First-principles data

Ti3Si3N8 [R3]
functional: PET-OMat-S (machine-learned potential)
volume of the unit cell (hexagonal axes): 474.8 Å³
number of atoms in the cell: 42
volume per atom: 11.31 Å³

Zn2InAl3O8 [Cm, #8]
functional: DFT-PBEsol
conventional cell volume: 311.5 Å³
number of atoms in the cell: 28

YMn2Ga2C [P4/mmm]
functional: MACE-MPA-0 (machine-learned potential)
unit cell volume: 86.21 Å³
number of atoms in the cell: 6
volume per atom: 14.37 Å³

Ti2Pt2SiGe [P-4m2, #115]
functional: DFT-PBE
unit-cell volume: 105.2 Å³
number of formula units Z: 1
volume per atom: 17.54 Å³